Computed values

When perovskite YCrO₃ is calculated with r²SCAN, with HSE06's ε∞, the frequency of the highest optical mode at the Γ point (LO–TO splitting included) is 732 cm⁻¹.
When calcite-type VBO3 in R-3c is calculated with r²SCAN+U, with HSE06's ε∞, the frequency of the highest optical mode at the Γ point (LO–TO splitting included) is 1381 cm⁻¹ and the highest principal index of refraction is 2.04.